r²SCAN+rVV10 predicts that the orthorhombic PtSi(100)/hexagonal NiAs(10-11) interface has a work of separation of 2.64 J/m², a shortest distance across of 2.29 Å and a contact potential of 0.472 eV.